First-principles data

olivine-type Mg2SiSe4; r2SCAN; bulk modulus of elasticity at 0 K 47 GPa; bulk modulus of elasticity at 300 K 46 GPa; isobaric heat capacity at 300 K 162.4 J/(mol K); specific heat capacity at 300 K 0.413 J g⁻¹ K⁻¹